Computed values

With PBEsol against the same mixture relaxed again, we obtain for calcium scandate (CaSc2O4) [No. 62] (compare: mixture) a PBEsol decomposition energy ΔE_decomp (compound minus competing-phase mixture) of -15 meV per atom.